Simulation summary

[DFT (r2SCAN)] UFe2O6 (space group P-31m, no. 162): largest atomic moment = 3.85 μB, magnetisation = 0.00 T, lead of parallel spins over the best other order = -23 meV per magnetic atom
[r²SCAN+U] MnNaSbO4 (space group P4/nmm, no. 129): largest atomic moment = 4.14 μB, magnetisation = 0.00 T, lead of parallel spins over the best other order = -101 meV per magnetic atom
[DFT (r2SCAN)] Sr2AuP2O8 (space group C2/m, no. 12): largest atomic moment = 0.48 μB, magnetisation = 0.00 T, lead of parallel spins over the best other order = -47 meV per magnetic atom
[DFT (r2SCAN)] Sr2CrS3 (space group P4/nmm): largest atomic moment = 3.12 μB, magnetisation = 0.00 T, lead of parallel spins over the best other order = -15 meV per magnetic atom
[r²SCAN+U] Fe4ZnF14 (space group C2, no. 5): largest atomic moment = 4.08 μB, magnetisation = 0.00 T, lead of parallel spins over the best other order = -116.8 meV per magnetic atom
[DFT (r2SCAN)] FeNb2B2H (space group P4/mbm, no. 127): largest atomic moment = 1.82 μB, magnetisation = 0.00 T, size of the spin polarisation at Fermi level = 0.0 %, lead of parallel spins over the best other order = -46 meV per magnetic atom
[r²SCAN+U+rVV10] Mg2Mn2AsBr5 (space group P-3m1) (remark: the magnetic order is undecided): largest atomic moment = 4.59 μB, magnetisation = 0.00 T
[r²SCAN+U] Co2YBaO5 (space group P4mm, no. 99): largest atomic moment = 2.72 μB, magnetisation = 0.23 T, size of the spin polarisation at Fermi level = 45 %, lead of parallel spins over the best other order = -77 meV per magnetic atom
[DFT (r2SCAN)] Pt3Ni2Sr (space group P6/mmm, no. 191): largest atomic moment = 0.55 μB, magnetisation = 0.00 T, size of the spin polarisation at Fermi level = 0.0 %, lead of parallel spins over the best other order = -17 meV per magnetic atom
[DFT (PBEsol)] L10 AuNi: largest atomic moment = 0.33 μB, magnetisation = 0.14 T, size of the spin polarisation at Fermi level = 71 %, lead of parallel spins over the best other order = 5 meV per magnetic atom
[DFT (r2SCAN)] MnAl5(PO4)6 (space group F222): largest atomic moment = 3.13 μB, magnetisation = 0.00 T, lead of parallel spins over the best other order = -9 meV per magnetic atom
[DFT (r2SCAN)] Co5O8 (space group F-43m): largest atomic moment = 2.64 μB, magnetisation = 0.46 T, size of the spin polarisation at Fermi level = 100 %, lead of parallel spins over the best other order = 32.3 meV per magnetic atom